formula  space group  theory  result
Nb2Co2InSb  I-42d  r2SCAN meta-GGA  ordinary index of refraction no (E ⊥ c) 4.772; refractive index for polarisation parallel to the c-axis 4.761
SrMgSF2  P4mm  r2SCAN meta-GGA  ordinary index of refraction no (E ⊥ c) 1.784; refractive index for polarisation parallel to the c-axis 1.677
Se2S  C2  r2SCAN and r2SCAN+rVV10  refractive index nb (E ∥ b) 2.489; refractive index na (E ∥ a) 2.678; refractive index for polarisation parallel to the c-axis 3.341
Ca2InAlO5  Cmc2_1  r2SCAN meta-GGA  refractive index na (E ∥ a) 1.924; refractive index nb (E ∥ b) 1.909; refractive index for polarisation parallel to the c-axis 1.868